Calculated properties

orthorhombic GaScSr2O5, N replacing O (N_O), Wyck. 4b, frac. coords. 0.25 0.66 0.34
functional: r2SCAN with HSE06 band edges
zero-phonon line energy E_ZPL for capture of an electron by the defect with charge 0: 2.89 eV
lattice reorganization energy λ (e⁻ capture, initial q = 0): 1.02 eV
average phonon energy ⟨ħω⟩ for electron trapping at a defect of charge 0: 54 meV
Huang–Rhys factor (lower bound) for electron capture in the 0 charge state: 18.7
vertical emission energy for radiative electron capture by the 0 state: 1.87 eV

monoclinic CoCu2Cl5 (Cm)
functional: r2SCAN+U+rVV10
per-atom electron population of the occupied Cu(3d) states: 9.6
copper 3d band centre (filled states only, Fermi level at zero): -1.77 eV
per-atom electron population of the occupied Co(3d) states: 7.2
cobalt 3d band centre (filled states only, Fermi level at zero): -4.12 eV
per-atom electron population of the occupied Cl(3p) states: 5.6
chlorine 3p band centre (filled states only, Fermi level at zero): -3.61 eV

Hf in contact with H-terminated diamond(001)
functional: r2SCAN with HSE06 band edges
remark: this method failed its lab check
Schottky barrier to the conduction band: 4.28 eV
Schottky barrier to the valence band: 1.02 eV

CuBr(110) [F-43m]/InGaP2(100) [P-4m2] [zincblende (110)] heterojunction
functional: HSE06
remark: not checked against measurements
valence band offset (CuBr relative to InGaP2): -0.09 eV
conduction band offset (CuBr relative to InGaP2): 0.29 eV

monoclinic MnCuRbSe2S (P21/m)
functional: r²SCAN
ΔEf: -0.82 eV atom⁻¹

tetragonal NiPa2C2 (I4/mmm)
functional: r²SCAN
Pa-6d N(EF) per eV per Pa atom: 0.25
Pa-5f N(EF) per eV per Pa atom: 0.66
Ni-3d N(EF) per eV per Ni atom: 0.22
C-2p N(EF) per eV per C atom: 0.047

alpha-tin monoxide (P4/nmm)
functional: r2SCAN0
calculated energy band gap: 1.41 eV
lab value: band gap 0.7 eV (indirect, optical absorption)

orthorhombic ordered Mg0.75Hg0.25Se(1 0 0) surface (Pmn21), MgHgSe2-terminated, with Mg2Se2 beneath, from the bulk band edges
functional: r2SCAN+rVV10
CBM depth below vacuum: 4.29 eV